DFT results

MnPt5 [C2/m] | PBEsol (remark: not the ground state) | total spin moment: 4.11 μB/formula unit
Hf<sub>5</sub>Co<sub>2</sub> [C2/c] | r²SCAN | magnetic moment: 0.00 μB per formula unit
TlCN [R3m] | r2SCAN+rVV10 | magnetic moment: 0.00 μB per formula unit
Heusler Ni<sub>2</sub>VSn [Fm-3m] | HSE06 (remark: in its own antiferromagnetic order) | magnetic moment: 0.00 μB per formula unit
LiTlMoCl6 [C2] | r2SCAN+U+rVV10 | net moment per formula unit: 2.00 μB
Zr<sub>2</sub>ScIr<sub>6</sub>Co<sub>3</sub> [C2/m] | LDA (remark: another spin order may be lower) | magnetic moment per formula unit: 1.47 μB
HfTi<sub>2</sub>VO<sub>8</sub> [Pmmm] | HSE06 (remark: another spin order may be lower) | magnetic moment per formula unit: 1.00 μB
RuBe<sub>4</sub> [Cmcm] | r²SCAN | total spin moment: 0.00 μB/formula unit
Ag<sub>2</sub>Cu<sub>2</sub>TeO<sub>6</sub> [C2/m] | r²SCAN | magnetic moment: 0.00 μB/formula unit
Sr<sub>2</sub>Rh<sub>4</sub>NiBi<sub>3</sub> [P-4m2] | mBEEF (remark: another spin order may be lower) | magnetic moment: 1.25 μB per formula unit
MnSi<sub>2</sub> [P4/mmm] | r²SCAN | magnetic moment: 0.00 μB/formula unit
CsLa<sub>3</sub>Ir<sub>3</sub>Si<sub>10</sub> [Amm2] | r²SCAN | magnetic moment: 0.00 μB per formula unit
CuGaCr4S8 [F-43m] | rSCAN (remark: other calculations of this phase find no net moment) | net moment per formula unit: 11.99 μB
La<sub>3</sub>B<sub>2</sub>N<sub>3</sub> [Cm] | r²SCAN | M<sub>tot</sub>: 0.00 μB per formula unit
Ti<sub>5</sub>Ge [Cmmm] | r²SCAN | total magnetic moment per formula unit: 0.00 μB
Na2PtI6 [P-31m] | r2SCAN+rVV10 | total magnetic moment: 0.00 μB per formula unit
Ba4MnOs2O12 [R3m] | PBE+U (remark: another spin order may be lower) | magnetic moment per formula unit: 3.00 μB
NbTe<sub>5</sub> [Cmcm] | r2SCAN+D4 | magnetic moment: 0.00 μB/formula unit
MoHfWO6 [P312, trigonal] | rMS-RPBEl (remark: another spin order may be lower) | total spin moment per formula unit: 2.00 μB
AuAl [P2<sub>1</sub>2<sub>1</sub>2<sub>1</sub>] | r²SCAN | net moment: 0.00 μB/formula unit
Nb<sub>3</sub>Ru<sub>4</sub>Ge [R-3m] | r²SCAN | magnetic moment: 0.95 μB per formula unit
Ni<sub>2</sub>V<sub>2</sub>O<sub>7</sub> [C2/m] | PBEsol (remark: other calculations of this phase find no net moment) | magnetic moment: 4.00 μB/formula unit
FeOCl [Pmmn] | vdW-DF-cx (remark: in its own antiferromagnetic order) | net magnetic moment: 0.00 μB/formula unit
VPt<sub>7</sub> [I4/mmm] | r²SCAN | total magnetic moment per formula unit: 1.22 μB
YZrI<sub>6</sub> [P-1] | r2SCAN+rVV10 | total spin moment: 0.00 μB/formula unit
Ag<sub>12</sub>Cd<sub>5</sub>HfSn<sub>5</sub>TcTe<sub>12</sub>Se<sub>12</sub> [C2] | r2SCAN+rVV10 | total spin moment: 0.00 μB per formula unit
K<sub>3</sub>Tl(TeO<sub>3</sub>)<sub>2</sub> [P-3] | HSE06 | net moment per formula unit: 0.00 μB
Na<sub>2</sub>BiTi<sub>2</sub>TaO<sub>3</sub>F<sub>12</sub> [Cc] | r2SCANh | net magnetic moment: 0.00 μB/formula unit
NbAs [Pnma] | r²SCAN | net magnetic moment: 0.00 μB/formula unit
orthorhombic antiperovskite Ca<sub>3</sub>AsN | r²SCAN | net magnetic moment: 0.00 μB per formula unit
LaNiC<sub>2</sub> [Amm2] | PBE | M<sub>tot</sub>: 0.00 μB per formula unit
Hf<sub>2</sub>Zr<sub>2</sub>Hg<sub>2</sub>CN<sub>2</sub> [P-3m1] | r²SCAN | total magnetic moment: 0.00 μB/formula unit